Q: What does DFT (r2SCAN) give for Ba2SmCu3O6 in P4/mmm, no. 123?
A: The Neel temperature without 4f moments is 201 K, the mean field temperature without 4f moments is 355 K, the Curie Weiss temperature without 4f moments is -324 K, the magnon bandwidth is 427 meV, the fastest magnon speed is 130 km/s and the slowest magnon speed is 9.0 km/s.